DFT results

DFT-r2SCAN gives Pd9Sn2Te (P4/mmm) a mean Bader basin volume V_Bader of Pd of 16.1 Å^3, a mean Bader basin volume V_Bader of Sn of 15.5 Å^3 and a mean Bader basin volume V_Bader of Te of 19.4 Å^3.

r2SCAN+rVV10 gives C6H14AgClN2O4 (P2_1/m) a mean Bader basin volume V_Bader of Ag of 23.5 Å^3, a mean Bader basin volume V_Bader of C of 7.5 Å^3, a mean Bader basin volume V_Bader of O of 16.5 Å^3, a mean Bader basin volume V_Bader of N of 12.6 Å^3, a mean Bader basin volume V_Bader of H of 5.3 Å^3 and a mean Bader basin volume V_Bader of Cl of 5.4 Å^3.